{"formula": "Pt3HgGa2", "sg": "P6/mmm", "xc": "DFT-r2SCAN", "volume [Å³ per atom]": 18.3}
{"formula": "EuRu₂Ge₂", "sg": "I4/mmm, no. 139", "xc": "DFT-r2SCAN", "volume [Å³ per atom]": 18.5}
{"formula": "Er2NiSb2", "sg": "P-4m2", "xc": "DFT-r2SCAN", "formation energy [eV per atom]": -1.11}
{"formula": "NaV₂F₆", "sg": "P4₂nm, no. 102", "xc": "r2SCAN+U", "largest atomic moment [μB]": 2.11, "magnetisation [T]": 0.52, "lead of parallel spins over the best other order [meV per magnetic atom]": 11.1}
{"formula": "Fr₂ThBr₆", "sg": "Fm-3m, no. 225", "xc": "DFT-HSE06", "calculated band gap [eV]": 5.30}
{"formula": "RbYO2", "sg": "R-3m", "xc": "DFT-PBE", "net magnetic moment [μB per atom]": 0.00}
{"formula": "CoBr₂", "case": "sheet, bilayer, parallel stacking, Br over Co", "xc": "rev-vdW-DF2", "largest spin moment on one atom [μB]": 2.423}
{"formula": "MgPtSn", "sg": "F-43m, no. 216", "case": "wavelength: 633, thickness: 10", "xc": "DFT-PBEsol", "least plasma energy over polarisations [eV]": 7.21, "width of the clear window above the lowest plasmon [eV]": 0.00, "reflectance at 633 nm [%]": 84, "plasmonic quality −ε1/ε2 at 633 nm": 2.85, "lightness L*": 87, "redness a*": -2}
{"formula": "NaPdTe", "sg": "F-43m, no. 216", "xc": "r2SCAN with the coupling to phonons", "Sommerfeld coefficient γ in r2SCAN [mJ/(mol K²)]": 7.13}
{"formula": "TiFe₂Zn", "sg": "Fm-3m, no. 225", "case": "kelvin: 600", "xc": "PBEsol+DMFT at 600 K", "magnetic ions' share of the states at the poorer edge of the gap by DMFT, taken as 0 if there is no gap or a wide band sets it [%]": 0.0}
{"formula": "CsRbPdC₂", "sg": "Pmn2₁, no. 31", "xc": "r2SCAN+rVV10", "formation energy [eV per atom]": -0.03}
{"formula": "B2 PdCu", "sg": "Pm-3m, no. 221", "xc": "DFT-PBEsol", "remark": "doubtful", "density of states within about 0.2 eV of the Fermi level [states/eV per atom]": 0.716}
{"formula": "ThCr2Si2-type BaCo₂As₂", "case": "(001)-oriented surface, non-spin-polarized", "xc": "DFT-r2SCAN", "surface energy [J/m²]": 0.68}
{"formula": "rock-salt MgO", "case": "(001)-oriented surface, 4.2 Å thick film", "xc": "DFT-PBEsol", "surface energy [J/m²]": 1.02, "expt.": "surface energy 1.2 J/m² (rock-salt, (001) face)"}
{"formula": "YTiCoSn", "sg": "F-43m, no. 216", "xc": "DFT-r2SCAN", "net magnetic moment [μB per atom]": 0.47}
{"formula": "Sr₂NbMoO₆", "sg": "Fm-3m, no. 225", "xc": "DFT-r2SCAN", "volume [Å³ per atom]": 13.1}